DFT results

K$_2$LiBi in P6$_3$/mmc, temperature: 600 / PET-OMat, anharmonic (SCPH), on a structure that the potential relaxed and DFT didn't / lowest static frequency in the superlattice at 600 K by SCPH in a learned potential: 19 cm⁻¹ / static frequency of the softest mode that doubles the cell at 600 K by SCPH in a learned potential: 19 cm⁻¹ / static frequency of the lowest optical mode at Γ at 600 K by SCPH in a learned potential: 29 cm⁻¹ / anharmonicity σ, with zero-point motion, at 600 K by SCPH in a learned potential: 0.47 / volume at 600 K by SCPH in a learned potential: 39.95 Å³ per atom / vibrational free energy at 600 K by SCPH in a learned potential: -230.3 meV per atom
dithallium tritelluride in C2/c, temperature: 600 / PET-OMAD, anharmonic (SCPH), on a structure that the potential relaxed and DFT didn't / lowest static frequency in the superlattice at 600 K by SCPH in a learned potential: 12 cm⁻¹ / static frequency of the softest mode that doubles the cell at 600 K by SCPH in a learned potential: 15 cm⁻¹ / static frequency of the lowest optical mode at Γ at 600 K by SCPH in a learned potential: 20 cm⁻¹ / static frequency of the lowest optical mode at Γ, if it's polar, at 600 K by SCPH in a learned potential: 20 cm⁻¹ / anharmonicity σ at 600 K by SCPH in a learned potential: 0.51 / volume at 600 K by SCPH in a learned potential: 33.24 Å³ per atom
NaCd$_2$SbTe in P6$_3$mc, temperature: 600 / PET-MAD, anharmonic (SCPH), on a structure that the potential relaxed and DFT didn't / lowest static frequency in the superlattice at 600 K by SCPH in a learned potential: 3 cm⁻¹ / static frequency of the softest mode that doubles the cell at 600 K by SCPH in a learned potential: 3 cm⁻¹ / static frequency of the lowest optical mode at Γ at 600 K by SCPH in a learned potential: 6 cm⁻¹ / anharmonicity σ at 600 K by SCPH in a learned potential: 0.47 / volume at 600 K by SCPH in a learned potential: 32.44 Å³ per atom / vibrational free energy at 600 K by SCPH in a learned potential: -255.7 meV per atom